r2SCAN predicts that NbInMg2N4 (Pmn2_1) has a Psp of 111 μC cm⁻², an upper-bound estimate of the polarization reversal barrier Eb of 58.1 meV per atom, an upper bound on the polar well depth of 58.1 meV per atom, an upper bound on the theoretical polarization switching field of 20.1 MV/cm and a nonpolar reference energy per atom above the polar state of 58.1 meV per atom.
r2SCAN predicts that Nb2Bi2PbO9 (Cmc2_1) has a Psp of 68.6 μC cm⁻², an upper-bound estimate of the polarization reversal barrier Eb of 11.4 meV per atom, an upper bound on the polar well depth of 11.4 meV per atom, an upper bound on the theoretical polarization switching field of 2.9 MV/cm and a nonpolar reference energy per atom above the polar state of 11.4 meV per atom.
r2SCAN predicts that Sr2ZnZrS5 (Cmc21) has a Psp of 27.7 μC cm⁻², an upper-bound estimate of the polarization reversal barrier Eb of 65.7 meV per atom, an upper bound on the polar well depth of 65.7 meV per atom, an upper bound on the theoretical polarization switching field of 32.1 MV/cm and a nonpolar reference energy per atom above the polar state of 65.7 meV per atom.
r2SCAN gives MgZnO2 (P3m1) a Psp of 56.3 μC cm⁻², an upper-bound estimate of the polarization reversal barrier Eb of 84.3 meV per atom, an upper bound on the polar well depth of -38.7 meV per atom, an upper bound on the theoretical polarization switching field of 62.7 MV/cm and a nonpolar reference energy per atom above the polar state of -38.7 meV per atom.